Calculated properties

r2SCAN with HSE06 band edges gives interstitial H in Ti2Pd2AlSb (I-42d) a charge-state transition level (0/+) referenced to the VBM of 0.85 eV, a charge-state transition level (0/+) under the CBM of 0.02 eV, a charge-state transition level (−/0) referenced to the VBM of 0.86 eV and a charge-state transition level (−/0) under the CBM of 0.01 eV.

HSE06 predicts that Sr replacing Ag (SrAg) in CaLaAgTe3 (P2_1/m, no. 11) has a charge-state transition level (0/+) referenced to the VBM of 1.23 eV and a charge-state transition level (0/+) under the CBM of 0.03 eV.